DFT results

ZnSi7P2 (P-4m2) | HSE | unit-cell volume (Z = 4): 788.8 Å³
Si3P2 (C2/m) | HSE | unit-cell volume (20 atoms): 455.0 Å³
VO2 (I4/mmm) | PET-OMat-S (machine-learned potential) | unit-cell volume (24 atoms): 596.1 Å³
MgScNO (Pmma) | SevenNet-0 (machine-learned potential) | unit-cell volume (8 atoms): 101.0 Å³
CuNb2S5O (P1) | GGA-PBEsol | unit-cell volume: 185.0 Å³ | number of atoms in the cell: 9 | volume per atom: 20.56 Å³
AsNO (I212121) | GGA-PBEsol | unit-cell volume: 179.4 Å³ | number of formula units Z: 4
In3Ga2AsBi4 (R3m) | GGA-PBEsol | unit-cell volume (hexagonal axes, 30 atoms): 1002 Å³
ScTe3 (Cmcm) | r²SCAN+D3(BJ) | unit-cell volume (Z = 4): 446.7 Å³